Computed values

According to DFT (PBEsol), orthorhombic scandium niobate (ScNbO$_{4}$) (Cmmm, no. 65) (uniaxial strain ε = -1.6% along [100]) has a longest O–X distance (X = first-shell neighbor) of 2.139 angstrom and an average lateral strain of 0.252 %.
At the HSE06+D3 level, triclinic C$_{12}$H$_{10}$Cl$_{2}$ZnN$_{2}$O$_{4}$ (P$\bar{1}$, no. 2) (uniaxial strain ε = -1.5% along [100]) shows a longest O–X distance (X = first-shell neighbor) of 1.235 angstrom and an average lateral strain of 0.415 %.
According to DFT (r2SCAN), CaGe4O9 (C2) (-0.5% biaxial strain in the (010) plane) has a longest O–X distance (X = first-shell neighbor) of 1.916 angstrom and a strain along the (010) plane normal of 0.486 %.